{"formula": "uranium oxide U₃O₈", "sg": "Cmmm", "xc": "r2SCAN+U", "bulk modulus B0 [GPa]": 182}
{"formula": "Cu4AuZn8", "sg": "I4/mmm", "xc": "DFT (r2SCAN)", "bulk modulus B0 [GPa]": 111}
{"formula": "Mo₄WNb₄Li₄B₂₇", "sg": "P31m", "xc": "DFT (r2SCAN)", "bulk modulus B0 [GPa]": 263}
{"formula": "MnPdZn₂ intermetallic", "sg": "I4/mmm", "xc": "DFT (r2SCAN)", "bulk modulus B0 [GPa]": 125}
{"formula": "SnNbS₂Se₂", "sg": "P3̄m1", "xc": "HSE06+D3(BJ)", "bulk modulus B0 [GPa]": 50}
{"formula": "gold indium bismuth antimonide Au₆In₂Bi₃Sb", "sg": "Pm", "xc": "PET-OMat-S (machine-learned potential)", "bulk modulus B0 [GPa]": 70}
{"formula": "CaY2Te3", "sg": "P-3m1", "xc": "r2SCAN+rVV10", "bulk modulus B0 [GPa]": 57}
{"formula": "ZnAl₈ intermetallic", "sg": "I4/mmm", "xc": "DFT (r2SCAN)", "bulk modulus B0 [GPa]": 93}
{"formula": "bismuth manganese oxide BiMnO₃", "sg": "R3", "xc": "r2SCAN+U", "bulk modulus B0 [GPa]": 113}
{"formula": "Ca6Pb2NF", "sg": "Fm-3m", "xc": "DFT-LDA", "bulk modulus B0 [GPa]": 54}
{"formula": "Pd₃CuSn₂ intermetallic", "sg": "P4/mmm", "xc": "HSE12s", "bulk modulus B0 [GPa]": 126}
{"formula": "La₃As₂P", "sg": "Immm", "xc": "r2SCAN+rVV10", "bulk modulus B0 [GPa]": 74}
{"formula": "LaCuGa intermetallic", "sg": "C2/m", "xc": "DFT (r2SCAN)", "bulk modulus B0 [GPa]": 59}
{"formula": "lithium copper phosphide Li₂CuP", "sg": "F4̄3m", "xc": "PET-OMat-S (machine-learned potential)", "bulk modulus B0 [GPa]": 75}
{"formula": "hafnium niobium oxide HfNb₃O₆", "sg": "R3̄", "xc": "DFT (r2SCAN)", "bulk modulus B0 [GPa]": 152}
{"formula": "Pb₄BiO₈P", "sg": "P1̄", "xc": "r2SCAN+rVV10", "bulk modulus B0 [GPa]": 55}
{"formula": "ZnBa₂SeO₆", "sg": "Fm3̄m", "xc": "MACE-MPA-0+D3(BJ) (machine-learned potential)", "bulk modulus B0 [GPa]": 120}
{"formula": "CrAlP", "sg": "I4mm", "xc": "DFT (r2SCAN)", "bulk modulus B0 [GPa]": 168}
{"formula": "Ni2PdPtSi2", "sg": "P4mm", "xc": "DFT (r2SCAN)", "bulk modulus B0 [GPa]": 216}
{"formula": "Mg3Cu2In", "sg": "P4/mmm", "xc": "SG4", "bulk modulus B0 [GPa]": 61}
{"formula": "ZrNiAl intermetallic", "sg": "P6̄2c", "xc": "DFT (r2SCAN)", "bulk modulus B0 [GPa]": 148}
{"formula": "vanadium carbide V₄C₃", "sg": "C2/m", "xc": "PET-MAD-S 1.6 (machine-learned potential)", "bulk modulus B0 [GPa]": 225}
{"formula": "gamma-Ni₃₁Si₁₂", "xc": "revPBE", "bulk modulus B0 [GPa]": 189}
{"formula": "scandium cobalt nickel boride ScCoNiB₂", "sg": "I4̄m2", "xc": "DFT (r2SCAN)", "bulk modulus B0 [GPa]": 217}
{"formula": "InSiTe₃", "sg": "P3̄1m", "xc": "r2SCAN+rVV10", "bulk modulus B0 [GPa]": 27}
{"formula": "RbSc(SeO3)2", "sg": "P63mc", "xc": "DFT (r2SCAN)", "bulk modulus B0 [GPa]": 39}
{"formula": "ordered GeSe₀.₇₅S₀.₂₅", "sg": "P1̄", "xc": "r2SCAN+D4", "bulk modulus B0 [GPa]": 26}
{"formula": "Sr14Ge11N6", "sg": "Pmmn", "xc": "r2SCAN+rVV10", "bulk modulus B0 [GPa]": 51}
{"formula": "gadolinium bismuth oxide GdBiO₄", "sg": "C2/c", "xc": "DFT (r2SCAN)", "bulk modulus B0 [GPa]": 137}
{"formula": "zirconium rhodium silicide ZrRh₅Si", "sg": "P4/mmm", "xc": "DFT (r2SCAN)", "bulk modulus B0 [GPa]": 225}
{"formula": "La5Pb3Sb", "sg": "P63/mcm", "xc": "DFT (r2SCAN)", "bulk modulus B0 [GPa]": 42}
{"formula": "ordered LuTe₀.₅S₀.₅", "sg": "R3̄m", "xc": "hybrid DFT (HSE06)", "bulk modulus B0 [GPa]": 83}